DFT results

Within DFT-r2SCAN, monoclinic Nd5Mg2 (C2/c) is found to have a density of 5.70 g/cm³, an energy above competing phases of 38 meV/atom and a states at Fermi level of 1.16 per eV per atom.